Calculated properties

compound  symmetry  functional  mass per unit volume [g/cc]  energy of cohesion [eV/atom]  electronic DOS g(EF) [per eV per atom]
K6InO3  C2/m, #12  r2SCAN+rVV10  1.83  2.72  0.257